DFT results

According to vdW-DF-cx, rhombohedral Ag2 Au1 Bi1 Ca4 (No. 166) (remark: doubtful: the cell and its end members may not have kept one structure) has a ΔH_mix relative to Ca₄Ag₃Bi (R3̄m) and Ca₄Au₃Bi (R3̄m) of -4.694 meV per atom.